Computed values

Task: estimate the r2SCAN result for Ge3Pt2 (Pnma, #62).
Answer: mean atoms-in-molecules (AIM) basin volume for Pt 20.4 Å³ and mean atoms-in-molecules (AIM) basin volume for Ge 15.7 Å³

Q: What does r2SCAN give for Ag2Ca2Ge (C2/m, #12)?
A: The mean atoms-in-molecules (AIM) basin volume for Ca is 15.4 Å³, the mean atoms-in-molecules (AIM) basin volume for Ag is 31.0 Å³ and the mean atoms-in-molecules (AIM) basin volume for Ge is 27.6 Å³.

Task: estimate the r2SCAN+U result for LiMnO5P (P-1, #2).
Answer: mean atoms-in-molecules (AIM) basin volume for Li 3.2 Å³, mean atoms-in-molecules (AIM) basin volume for Mn 6.5 Å³, mean atoms-in-molecules (AIM) basin volume for P 2.7 Å³ and mean atoms-in-molecules (AIM) basin volume for O 13.4 Å³

Task: estimate the r2SCAN+U result for Ag5Co3F12 (P-62m).
Answer: mean atoms-in-molecules (AIM) basin volume for Ag 17.7 Å³, mean atoms-in-molecules (AIM) basin volume for Co 8.7 Å³ and mean atoms-in-molecules (AIM) basin volume for F 12.4 Å³

Q: What does r2SCAN give for GaAl3 (I4/mmm)?
A: The mean atoms-in-molecules (AIM) basin volume for Ga is 19.8 Å³ and the mean atoms-in-molecules (AIM) basin volume for Al is 14.9 Å³.

Q: What does r2SCAN give for As4S3Sc8 (C2/m, #12)?
A: The mean atoms-in-molecules (AIM) basin volume for Sc is 13.1 Å³, the mean atoms-in-molecules (AIM) basin volume for As is 29.6 Å³ and the mean atoms-in-molecules (AIM) basin volume for S is 26.3 Å³.

Q: What does r2SCAN give for GaIrPtSc (Pmmm, #47)?
A: The mean atoms-in-molecules (AIM) basin volume for Sc is 9.1 Å³, the mean atoms-in-molecules (AIM) basin volume for Ir is 20.3 Å³, the mean atoms-in-molecules (AIM) basin volume for Pt is 20.3 Å³ and the mean atoms-in-molecules (AIM) basin volume for Ga is 12.2 Å³.

Task: estimate the r2SCAN result for CoGe2Zr2 (C2/m, #12).
Answer: mean atoms-in-molecules (AIM) basin volume for Zr 15.3 Å³, mean atoms-in-molecules (AIM) basin volume for Co 14.0 Å³ and mean atoms-in-molecules (AIM) basin volume for Ge 19.9 Å³